{"formula": "L12 CoNi3", "sg": "Pm-3m", "xc": "PBEsol+DMFT", "γ [mJ/(mol K²)]": 110.08}
{"formula": "Ge1 Ni5", "sg": "Cmmm", "xc": "PBEsol+DMFT", "γ [mJ/(mol K²)]": 31.818}
{"formula": "Ni3N", "sg": "P6322", "case": "+1% uniaxial strain along [1-100]", "xc": "PBEsol+DMFT", "γ [mJ/(mol K²)]": 8.000}
{"formula": "Au1 Pt1 Ru1 V1", "sg": "Pmmm", "case": "+3% biaxial strain in the (100) plane, other dimensions held", "xc": "PBEsol+DMFT", "γ [mJ/(mol K²)]": 21.216}
{"formula": "Hf1 Ni3 Pd1 Sb4 Zr2", "sg": "Pm", "case": "-1.6% biaxial strain in the (001) plane", "xc": "PBEsol+DMFT", "γ [mJ/(mol K²)]": 12.95}
{"formula": "Te2 Ti1", "sg": "Cmce", "xc": "PBEsol+DMFT", "γ [mJ/(mol K²)]": 4.464}
{"formula": "Au1 Pd7", "sg": "Fm3̄m", "xc": "PBEsol+DMFT", "γ [mJ/(mol K²)]": 42.096}
{"formula": "Al1 Mo1", "sg": "Fd3̄m", "xc": "PBEsol+DMFT", "γ [mJ/(mol K²)]": 1.240}
{"formula": "Hf3 In2 Ti3", "sg": "Pmm2", "xc": "PBEsol+DMFT", "γ [mJ/(mol K²)]": 17.728}
{"formula": "Ni2 Si4 V1 Zr1", "sg": "P4mm", "xc": "PBEsol+DMFT", "γ [mJ/(mol K²)]": 21.384}
{"formula": "Ge2 Nb1 Zr1", "sg": "P6̄m2", "case": "at 5 GPa", "xc": "PBEsol+DMFT", "γ [mJ/(mol K²)]": 5.232}
{"formula": "Co1 Pt2", "sg": "Immm", "xc": "PBEsol+DMFT", "γ [mJ/(mol K²)]": 45.12}
{"formula": "C6 Mo1 Si4 Zr1", "sg": "Pmm2", "xc": "PBEsol+DMFT", "γ [mJ/(mol K²)]": 4.91}
{"formula": "Mg1 Rh2 Ta1", "sg": "I4/mmm", "xc": "PBEsol+DMFT", "γ [mJ/(mol K²)]": 3.560}
{"formula": "ScHfIrCo", "sg": "F-43m", "xc": "PBEsol+DMFT", "γ [mJ/(mol K²)]": 14.896}
{"formula": "Al2 Pt1 Ti1", "sg": "P4/mmm", "xc": "PBEsol+DMFT", "γ [mJ/(mol K²)]": 3.308}